Calculated properties

[r²SCAN] Ag4Nd3Si4 (Immm), (121)-oriented surface (remark: on (121), nearest to Nd and Si): r2SCAN E_act for surface dissociation of H2 (gas-phase initial state) = 0.13 eV, DFT-r2SCAN reaction barrier for H2 dissociation from the adsorbed molecular precursor = 0.31 eV, r2SCAN transition-state energy for H2 dissociation = 0.13 eV